Computed values

NaCaTmS3 (Imm2), temperature: 300, mass of: Ca, mass: 173.0 by Boltzmann equation in r2SCAN+rVV10, with Ca's mass set to 173 => κ_l,avg (300 K, BTE, r2SCAN, mass of one element modified) 6.30 W/(m K), largest principal value of the r2SCAN BTE lattice thermal conductivity tensor at 300 K with the mass of one element artificially altered 7.56 W/(m K), minimum over directions of the lattice thermal conductivity κ_l at 300 K from r2SCAN Boltzmann transport with mass substitution on one element 4.33 W/(m K), ratio of κ_ph along the most conductive direction to that along the least conductive at 300 K with one element assigned a different mass (Boltzmann transport, r²SCAN meta-GGA) 1.75, r2SCAN BTE isotope-pure κ_ph at T = 300 K, averaged over directions, with one element assigned a different mass 6.38 W/(m K), average frequency-normalised phonon broadening at 300 K from Boltzmann transport in r2SCAN with a modified mass for one element 1.67 %
R-3m CuAlO2(01-12) on R-3m AgScO2(01-12) by r2SCAN+rVV10 with HSE06 band edges => VBM of the film relative to the substrate 0.825 eV, CBM of the film relative to the substrate 0.800 eV
AuCdSb (F-43m) by r2SCAN meta-GGA => R(450 nm) 67 %, R(550 nm) 54 %, R(633 nm) 48 %, R(650 nm) 48 %
LaTiIr (P4/nmm) by r2SCAN meta-GGA => interband ε_2 averaged over 800–2500 nm 24
Sr3Mg4In4 (Immm), (001) surface, ending in Sr over 2 Mg and, on the other side, ending in SrIn2 over Sr by r2SCAN meta-GGA => averaged surface energy E_surf 0.72 J m-2, average isotropic surface stress (positive = tensile) 0.2 N/m
NiSi2 (Fm-3m), Mg migration by the vacancy mechanism, fluorite-type, on Ni's site, paired with a vacancy of Ni by r2SCAN meta-GGA (remark: In r2SCAN the search met a form with two or more host atoms on other elements' sites, 2.6 eV under the path's top; The r2SCAN search in 96 sites also met a path whose top is at only about 3.5 eV) => 3D migration energy barrier E_m 3.90 eV
monoclinic Sc3PTe (P21/m, monoclinic) by r2SCAN meta-GGA => mean Bader atomic volume of scandium 14.1 Å3, mean Bader atomic volume of phosphorus 29.5 Å3, mean Bader atomic volume of tellurium 37.4 Å3
orthorhombic BaV10O15 (Cmce, orthorhombic) by r2SCAN+U => C44 107 GPa, C55 107 GPa, C66 85.2 GPa
orthorhombic Rb2PdP2 (Cmcm, orthorhombic) by r2SCAN+rVV10 => rms displacement of Rb along the a axis at 298 K 0.150 Å, RMS atomic displacement (Rb, b axis, 298 K) 0.163 Å, rms vibrational amplitude of rubidium in the c direction at 298 K 0.155 Å, rms displacement of Pd along the a axis at 298 K 0.139 Å, RMS atomic displacement (Pd, b axis, 298 K) 0.119 Å, rms vibrational amplitude of palladium in the c direction at 298 K 0.104 Å
hexagonal ScBi (P63/mmc, hexagonal) by r2SCAN+rVV10 => incompressibility 65 GPa
Sc3Sb2Se (Immm), -1.2% uniaxial strain along [100] by vdW-DF-cx => DOS within ~0.2 eV of E_F 0.389 states/eV per atom
monoclinic Pb4MnSb3O13 (Cm, monoclinic) by r2SCAN+U => computed smallest direct band-gap energy E_g,dir 0.96 eV, computed E_g^SOC 0.86 eV
cubic ScCoSb (F-43m, cubic) by r2SCAN meta-GGA => interband imaginary permittivity ε″ at 3 eV 15, interband imaginary permittivity ε″ at 5 eV 9.8
tetragonal BaPtGe3 (I4mm, tetragonal) by r2SCAN meta-GGA => phonon energy at 50% accumulation of the 77 K electrical resistivity 13 meV
SrTiInSi2 (Cmc21) by r2SCAN meta-GGA => ρ 4.33 g/cc, decomposition energy (negative if stable) 276 meV per atom, E_coh per atom 4.00 eV atom⁻¹, N(E_F) 0.48 per eV per atom
monoclinic WTe2S2O15 (100) surface (Cc, monoclinic) by r2SCAN+D4 => surface energy 0.09 J m-2